When Ba2V2O5 in P4/mmm is calculated with DFT (r2SCAN), the polarization contrast in reflectance at 633 nm is 6 points, the mean imaginary relative permittivity ε″ due to interband transitions in the 800–2500 nm range is 7.6, the average 700–1350 nm optical absorption per particle volume for a small spherical nanoparticle in water is 21.9 μm² per μm³ and the average 400–700 nm optical absorption per particle volume for a small spherical nanoparticle in water is 13.2 μm² per μm³.